Simulation summary

With r2SCAN+U ΔSCF, scaled to measurement, we obtain for matlockite-type BaBrF (space group P4/nmm) an estimated energy of Eu²⁺'s lowest 4f-5d absorption of 3.48 eV.